Within revTPSS, Cu3KS2 (C2/m, monoclinic) is found to have a unit cell volume (24 atoms) of 418.3 Å³ and a volume per atom of 17.43 Å³.
Within PBEsol, In3Sr (P63/mmc) is found to have a unit cell volume (Z = 2) of 216.8 Å³ and a volume per atom of 27.10 Å³.
CuHgSTe (R3m, rhombohedral) was studied in PET-OMat-S (machine-learned potential), where its unit cell volume (hexagonal axes, 24 atoms) equals 613.2 Å³ and its volume per atom equals 25.55 Å³.
GaPd2AlSr (I-4m2, tetragonal) was studied in r2SCAN, where its unit cell volume (10 atoms) equals 201.9 Å³.
Ba2AgPO6 (I4/m) was studied in SevenNet-l3i5 (machine-learned potential) (remark: doubtful: it relaxed to a cell whose proportions differ from the given one's by over 8%), where its unit cell volume (Z = 2) equals 266.6 Å³.
Pb2GeSiO8 (C2/m, monoclinic) was studied in SevenNet-0+D3(BJ) (machine-learned potential), where its unit cell volume equals 272.3 Å³ and its number of atoms in the cell equals 24.
Within r2SCAN+D3(BJ), W3MoZr6 (Amm2, orthorhombic) is found to have a unit cell volume of 388.7 Å³ and a number of formula units Z of 2.
Within HSE06, hafnium germanate (I41/amd, tetragonal) is found to have a unit cell volume (24 atoms) of 275.2 Å³.
Zn4HgS3Se2 (Imm2, orthorhombic) was studied in LDA, where its unit cell volume equals 421.1 Å³, its number of atoms in the cell equals 20 and its volume per atom equals 21.05 Å³.
ScGe (Pnma) was studied in PBEsol, where its unit cell volume (Z = 4) equals 148.4 Å³ and its volume per atom equals 18.56 Å³.
Within SevenNet-l3i5 (machine-learned potential), InAl5As3Bi3 (P3m1) is found to have a unit cell volume (Z = 1) of 355.3 Å³.
GaAlSb2 (P-4m2) was studied in PET-OMat-S+D3(BJ) (machine-learned potential), where its unit cell volume (4 atoms) equals 116.0 Å³.
Within SevenNet-l3i5 (machine-learned potential), TiNb3C2Ge2 (P3m1, trigonal) is found to have a unit cell volume of 115.1 Å³, a number of formula units Z of 1 and a volume per atom of 14.39 Å³.
HfCaH4 (I41/amd, tetragonal) was studied in r2SCAN, where its unit cell volume (Z = 4) equals 243.8 Å³.
Mg2PN3 (P42/mnm, tetragonal) was studied in r2SCAN, where its unit cell volume equals 273.1 Å³ and its number of atoms in the cell equals 24.
Al4Pt3 (C2/m, monoclinic) was studied in PBE (remark: doubtful: it relaxed to a cell whose proportions differ from the given one's by over 8%), where its unit cell volume equals 249.3 Å³, its number of atoms in the cell equals 14 and its volume per atom equals 17.80 Å³.
Within PBEsol, Bi2La (Cmce, orthorhombic) is found to have a unit cell volume (Z = 8) of 763.1 Å³.
sodium disulfide (R3m, rhombohedral) was studied in HSE06, where its unit cell volume (hexagonal axes, 12 atoms) equals 273.2 Å³.
Within r2SCAN, nickel nitride (P-6m2, hexagonal) is found to have a unit cell volume of 38.14 Å³, a number of formula units Z of 1 and a volume per atom of 9.534 Å³.
zinc-blende cadmium(II) oxide was studied in PBEsol, where its unit cell volume equals 130.6 Å³, its number of formula units Z equals 4 and its volume per atom equals 16.32 Å³.
potassium hexafluoronickelate (Fm-3m, cubic) was studied in PBE, where its unit cell volume (Z = 4) equals 567.6 Å³.
Within MACE-MPA-0 (machine-learned potential), SrMgBeN2 (I4mm) is found to have a unit cell volume (Z = 2) of 145.5 Å³ and a volume per atom of 14.55 Å³.
Within r2SCAN+rVV10, PaPbTl2Cl8 (Pmmm, orthorhombic) is found to have a unit cell volume (Z = 1) of 351.2 Å³.
Ga3PAsSb (Imm2, orthorhombic) was studied in PET-OMat-S (machine-learned potential), where its unit cell volume equals 297.2 Å³ and its number of atoms in the cell equals 12.
titanium mononitride (P-62m, hexagonal) was studied in SevenNet-0 (machine-learned potential), where its unit cell volume equals 63.17 Å³ and its number of formula units Z equals 3.
Cu4Se3 (R-3m, rhombohedral) was studied in optB86b-vdW, where its unit cell volume (hexagonal axes) equals 393.1 Å³ and its number of formula units Z equals 3.
Ti2Pt3 (C2/m) was studied in HSEsol, where its unit cell volume (Z = 2) equals 148.9 Å³.
NbWO4 (I41md) was studied in PET-OMat-S (machine-learned potential) (remark: doubtful: it relaxed to a cell whose proportions differ from the given one's by over 8%), where its unit cell volume (24 atoms) equals 304.1 Å³.
Within r2SCAN, HfBa2Se4 (P21/m, monoclinic) is found to have a unit cell volume of 473.3 Å³ and a number of atoms in the cell of 14.
GaInSbAs (Pmm2, orthorhombic) was studied in PET-OMat-S (machine-learned potential), where its unit cell volume equals 119.4 Å³ and its number of formula units Z equals 1.
Within PBEsol, CoWGe (P-62m, hexagonal) is found to have a unit cell volume (9 atoms) of 118.1 Å³.
Within PBE, lithium aluminum telluride (I-42d, tetragonal) is found to have a unit cell volume (16 atoms) of 489.9 Å³.